Calculations on nickel palladium antimonide (NiPd₆Sb₂) in #166 with r²SCAN yield an energy above hull of 107 meV/atom, a cohesive energy of 4.09 eV/atom, a states at Fermi level of 0.58 per eV per atom, an unenhanced Sommerfeld coefficient of 12.42 mJ/(mol K²), a density of 10.57 g/cm³ and a formation energy with spin-orbit coupling of -0.265 eV/atom.

With r²SCAN+rVV10, we obtain for TaTe4 in P4/mcc an energy above hull of 17 meV/atom, a cohesive energy of 3.95 eV/atom, a states at Fermi level of 0.28 per eV per atom, an unenhanced Sommerfeld coefficient of 3.25 mJ/(mol K²), a density of 7.80 g/cm³ and a formation energy with spin-orbit coupling of -0.273 eV/atom.

With r²SCAN, we obtain for LaMg4Cu2 in P42/mnm an energy above hull of 28 meV/atom, a cohesive energy of 2.77 eV/atom, a states at Fermi level of 0.47 per eV per atom, an unenhanced Sommerfeld coefficient of 7.70 mJ/(mol K²) and a density of 4.09 g/cm³.

With r²SCAN, we obtain for HfTi₂Ni₂Pd₂As₄ in #6 an energy above hull of 37 meV/atom, a cohesive energy of 4.82 eV/atom, a states at Fermi level of 0.20 per eV per atom, an unenhanced Sommerfeld coefficient of 5.2 mJ/(mol K²), a density of 8.57 g/cm³ and a formation energy with spin-orbit coupling of -0.754 eV/atom.

Calculations on intermetallic La₂Mg₄PtCu in #38 with r²SCAN yield an energy above hull of 0.0 meV/atom, a cohesive energy of 3.50 eV/atom, a states at Fermi level of 0.50 per eV per atom, an unenhanced Sommerfeld coefficient of 9.36 mJ/(mol K²), a density of 5.61 g/cm³ and a formation energy with spin-orbit coupling of -0.455 eV/atom.

With r²SCAN, we obtain for intermetallic LaAu₄Cd₂ in #139 an energy above hull of 0.0 meV/atom, a cohesive energy of 3.42 eV/atom, a states at Fermi level of 0.41 per eV per atom, an unenhanced Sommerfeld coefficient of 6.79 mJ/(mol K²), a density of 13.13 g/cm³ and a formation energy with spin-orbit coupling of -0.598 eV/atom.

With r²SCAN, we obtain for mercury cadmium oxide (HgCd₂O₃) in #44 an energy above hull of 136 meV/atom, a cohesive energy of 2.71 eV/atom, a states at Fermi level of 0.015 per eV per atom, an unenhanced Sommerfeld coefficient of 0.24 mJ/(mol K²), a density of 7.81 g/cm³ and a formation energy with spin-orbit coupling of -0.849 eV/atom.

Calculations on NbPd5Zn4 in P4/mmm with r²SCAN yield an energy above hull of 5 meV/atom, a cohesive energy of 3.82 eV/atom, a states at Fermi level of 0.35 per eV per atom, an unenhanced Sommerfeld coefficient of 8.3 mJ/(mol K²) and a density of 10.25 g/cm³.